Computed values

Crystal & Space group & Functional & Result \\
\hline
CaPdAsO6 & P312 & DFT (r2SCAN) & states at the Fermi level per eV per atom of its element (Ca 3d) 0.033; states at the Fermi level per eV per atom of its element (Pd 4d) 0.94; states at the Fermi level per eV per atom of its element (As 4s) 0.006; states at the Fermi level per eV per atom of its element (As 4p) 0.018; states at the Fermi level per eV per atom of its element (O 2p) 0.57 \\
YbAlB4 & Pbam & DFT (r2SCAN) & states at the Fermi level per eV per atom of its element (Yb 5d) 0.15; states at the Fermi level per eV per atom of its element (Yb 4f) 1.10; states at the Fermi level per eV per atom of its element (Al 3p) 0.045; states at the Fermi level per eV per atom of its element (B 2p) 0.12 \\
La6PtAg5 & Cmmm & DFT (r2SCAN) & states at the Fermi level per eV per atom of its element (La 5d) 1.01; states at the Fermi level per eV per atom of its element (La 4f) 0.12; states at the Fermi level per eV per atom of its element (Pt 5d) 0.18; states at the Fermi level per eV per atom of its element (Ag 4d) 0.066 \\
CaMg3Bi3 & R-3 & r²SCAN+rVV10 & states at the Fermi level per eV per atom of its element (Ca 3d) 0.19; states at the Fermi level per eV per atom of its element (Bi 6s) 0.008; states at the Fermi level per eV per atom of its element (Bi 6p) 1.01 \\